Calculated properties

formula; symmetry; system; theory; result
TmZr₂Pt₂AgSn₃; P3m1, No. 156; carriers: holes; PBEsol, with HSE06's band energies; "ρ_acoustic/ρ_total for holes, to the nearest 5% 15 %; hole DOS effective mass from the HSE06 band structure 1.48 m_e"
Ti₃GeO₈; C222, No. 21; -; PBEsol, with HSE06's band energies; "ρ_acoustic/ρ_total for holes, to the nearest 5% 5 %; hole momentum relaxation time 11 fs; μ_h (best axis, full matrix elements) 6 cm² V⁻¹ s⁻¹; absolute value of the Seebeck coefficient S at p = 10¹⁸ cm⁻³ (p-type, same model) 660 μV K⁻¹; hole DOS effective mass from the HSE06 band structure 6.13 m_e; weighted hole mobility μ(m*_DOS/m_e)^(3/2) 87 cm² V⁻¹ s⁻¹"